Calculated properties

Pb₂ZrSnO₆ (I4mm, tetragonal) / PBEsol / conventional cell volume: 279.2 Å³ / number of formula units Z: 2 / volume per atom: 13.96 Å³
LaAu₂ZnSn (F222, orthorhombic) / PBEsol / conventional cell volume: 438.2 Å³ / number of atoms in the cell: 20 / volume per atom: 21.91 Å³
TiNb₂TaAl₈ (Cm, monoclinic) / PET-OMAD-S (machine-learned potential) / conventional cell volume: 378.6 Å³ / number of atoms in the cell: 24 / volume per atom: 15.78 Å³
AlSiCN (R3m, rhombohedral) / HSE06 / conventional cell volume (hexagonal axes, Z = 3): 124.3 Å³
BiInSb₂S₆ (R3m, rhombohedral) / rVV10 / conventional cell volume (hexagonal axes, Z = 3): 751.4 Å³ / volume per atom: 25.05 Å³
Au₂GaAlO₄ (P6̄m2, hexagonal) / PBEsol / conventional cell volume (16 atoms): 184.1 Å³ / volume per atom: 11.51 Å³
BeSO₄·4H₂O (I4̄c2, tetragonal) / r2SCAN+rVV10 / conventional cell volume (Z = 4): 669.6 Å³
KGeO3 (P4mm) / SevenNet-0 (machine-learned potential) / conventional cell volume (Z = 1): 73.76 Å³